Calculated properties

At the r²SCAN+rVV10 level, intermetallic Rb₃Rh₉In₃Sn₈ (space group P6̄m2, hexagonal) shows a shear modulus of 16 GPa and a Young's modulus of 40 GPa.
At the r²SCAN+rVV10 level, Cd₈Hg₂LiMoS₁₂ (space group P1, triclinic) shows a shear modulus of 13 GPa and a Young's modulus of 37 GPa.
According to DFT (r2SCAN), intermetallic Y₄Al₃Sn (space group Pmm2, orthorhombic) has a shear modulus of 41.8 GPa, a Young's modulus of 104 GPa, a Poisson ratio of 0.24, a density of 4.43 g/cm³, a hydrostatic bulk modulus of 66.9 GPa and a universal anisotropy index of 0.69.
At the DFT (r2SCAN) level, Mg8Rh (space group I4/mmm) shows a shear modulus of 25.9 GPa, a Young's modulus of 65.8 GPa, a Poisson ratio of 0.27, a density of 2.72 g/cm³, a hydrostatic bulk modulus of 47.0 GPa and a universal anisotropy index of 7.5.
At the DFT (r2SCAN) level, Ti₅Sn₃O (titanium tin oxide) (space group P6₃/mcm, hexagonal) shows a shear modulus of 69 GPa and a Young's modulus of 177 GPa.
At the DFT (r2SCAN) level, In₂PS (space group P4/mmm, tetragonal) shows a shear modulus of 45 GPa and a Young's modulus of 113 GPa.
At the DFT (r2SCAN) level, intermetallic TiTaCo₂ (space group P4/mmm, tetragonal) shows a shear modulus of 84.3 GPa, a Young's modulus of 220 GPa, a Poisson ratio of 0.31, a density of 10.3 g/cm³, a hydrostatic bulk modulus of 188 GPa and a universal anisotropy index of 0.02.
At the DFT (r2SCAN) level, filled skutterudite Fe₄P₁₂Pr shows a shear modulus of 130 GPa, a Young's modulus of 308 GPa, a Poisson ratio of 0.19, a density of 5.16 g/cm³, a hydrostatic bulk modulus of 165 GPa and a universal anisotropy index of 0.01.
At the r²SCAN+U level, La₂CoMnO₆ (lanthanum cobalt manganite) (space group P2₁/c, monoclinic) shows a shear modulus of 77 GPa and a Young's modulus of 200 GPa.
At the DFT (r2SCAN) level, LiCr₅As₆ (lithium chromium arsenide) (space group Pnnm, orthorhombic) shows a shear modulus of 56 GPa and a Young's modulus of 139 GPa.
According to DFT (r2SCAN), K2NaLuF6 (space group Fm-3m) has a shear modulus of 24.3 GPa, a Young's modulus of 61.6 GPa, a Poisson ratio of 0.27, a density of 4.01 g/cm³, a hydrostatic bulk modulus of 44.0 GPa and a universal anisotropy index of 0.74.
At the r²SCAN+rVV10 level, In₃Te₂ (indium telluride) (space group R3̄m, rhombohedral) shows a shear modulus of 20 GPa and a Young's modulus of 51 GPa.
According to DFT (r2SCAN), CoIrS₄ (cobalt iridium sulfide) (space group P2₁/c, monoclinic) has a shear modulus of 97.3 GPa, a Young's modulus of 236 GPa, a Poisson ratio of 0.21, a density of 7.02 g/cm³, a hydrostatic bulk modulus of 137 GPa and a universal anisotropy index of 0.33.
According to DFT (r2SCAN), Y2CoIn (space group P4/mmm) has a shear modulus of 42.2 GPa, a Young's modulus of 105 GPa, a Poisson ratio of 0.24, a density of 6.29 g/cm³, a hydrostatic bulk modulus of 68.0 GPa and a universal anisotropy index of 0.41.
At the DFT (r2SCAN) level, Mn₆Co₆Ga₃Ge (manganese cobalt gallium germanide) (space group R3̄m, rhombohedral) shows a shear modulus of 71 GPa and a Young's modulus of 184 GPa.
At the DFT (r2SCAN) level, BaMn₂C₂ (barium manganese carbide) (space group I4/mmm, tetragonal) shows a shear modulus of 49.5 GPa, a Young's modulus of 125 GPa, a Poisson ratio of 0.26, a density of 5.89 g/cm³, a hydrostatic bulk modulus of 87.2 GPa and a universal anisotropy index of 2.2.
At the r²SCAN+U level, Fe₁₁O₁₆ (iron oxide) (space group R3̄m, rhombohedral) shows a shear modulus of 65 GPa and a Young's modulus of 174 GPa.
According to r²SCAN+rVV10, La₄AuCl₃ (lanthanum gold chloride) (space group I4/mmm, tetragonal) has a shear modulus of 28 GPa and a Young's modulus of 74 GPa.
At the DFT (r2SCAN) level, C₂GeNb₄P (space group P6̄m2, hexagonal) shows a shear modulus of 121 GPa, a Young's modulus of 305 GPa, a Poisson ratio of 0.27, a density of 7.40 g/cm³, a hydrostatic bulk modulus of 218 GPa and a universal anisotropy index of 0.70.
At the r²SCAN+rVV10 level, Bi₄S₁₂Si₃ (space group I4̄3d, cubic) shows a shear modulus of 24 GPa and a Young's modulus of 56 GPa.
At the r²SCAN+rVV10 level, BaAuTe₂ (barium gold telluride) (space group I4̄2d, tetragonal) shows a shear modulus of 8.1 GPa, a Young's modulus of 23.0 GPa, a Poisson ratio of 0.41, a density of 7.50 g/cm³, a hydrostatic bulk modulus of 40.3 GPa and a universal anisotropy index of 10.
According to DFT (r2SCAN), ordered Ca₃Mg₀.₅Zn₀.₅ (space group I4/mmm, tetragonal) has a shear modulus of 14.0 GPa, a Young's modulus of 34.7 GPa, a Poisson ratio of 0.24, a density of 1.94 g/cm³, a hydrostatic bulk modulus of 21.9 GPa and a universal anisotropy index of 0.84.
According to DFT (r2SCAN), LaIrSi₂ (lanthanum iridium silicide) (space group Cmcm, orthorhombic) has a shear modulus of 55.4 GPa, a Young's modulus of 145 GPa, a Poisson ratio of 0.31, a density of 8.26 g/cm³, a hydrostatic bulk modulus of 128 GPa and a universal anisotropy index of 0.21.
At the DFT (r2SCAN) level, KFe₂S₃ (potassium iron sulfide) (space group Cmcm, orthorhombic) shows a shear modulus of 11 GPa and a Young's modulus of 29 GPa.
At the DFT (r2SCAN) level, intermetallic Sc₄Pt₅Ag (space group P4/mmm, tetragonal) shows a shear modulus of 54.5 GPa, a Young's modulus of 146 GPa, a Poisson ratio of 0.34, a density of 12.1 g/cm³, a hydrostatic bulk modulus of 155 GPa and a universal anisotropy index of 0.91.
According to DFT (r2SCAN), intermetallic Sc₂MgIr₃ (space group Cmmm, orthorhombic) has a shear modulus of 83 GPa and a Young's modulus of 215 GPa.
At the DFT (r2SCAN) level, Cs₂CaTa₆Cl₁₈ (cesium calcium tantalum chloride) (space group R3̄, rhombohedral) shows a shear modulus of 14.4 GPa, a Young's modulus of 35.7 GPa, a Poisson ratio of 0.24, a density of 4.97 g/cm³, a hydrostatic bulk modulus of 22.5 GPa and a universal anisotropy index of 0.52.
At the DFT (r2SCAN) level, NdCrGe₃ (neodymium chromium germanide) (space group P6₃/mmc, hexagonal) shows a shear modulus of 52.2 GPa, a Young's modulus of 129 GPa, a Poisson ratio of 0.24, a density of 7.14 g/cm³, a hydrostatic bulk modulus of 80.3 GPa and a universal anisotropy index of 0.20.
According to r²SCAN+rVV10, BC₃Lu₃ (space group Cmcm, orthorhombic) has a shear modulus of 63 GPa and a Young's modulus of 163 GPa.
At the DFT (r2SCAN) level, intermetallic Ta₆Re₄Au (space group I4/mmm, tetragonal) shows a shear modulus of 117 GPa and a Young's modulus of 305 GPa.
At the DFT (r2SCAN) level, intermetallic Co₂PtSn₄ (space group R3̄m, rhombohedral) shows a shear modulus of 52.7 GPa, a Young's modulus of 135 GPa, a Poisson ratio of 0.28, a density of 9.91 g/cm³, a hydrostatic bulk modulus of 104 GPa and a universal anisotropy index of 0.66.
According to DFT (r2SCAN), ordered Mg₀.₅Zn₀.₅S (space group Pna2₁, orthorhombic) has a shear modulus of 26.1 GPa, a Young's modulus of 69.5 GPa, a Poisson ratio of 0.33, a density of 3.02 g/cm³, a hydrostatic bulk modulus of 68.2 GPa and a universal anisotropy index of 0.12.